Task: estimate the HSE12s result for HfIn₂Pt₁₂Zr (I4/mmm).
Answer: volume per atom 16.0 Å³ per atom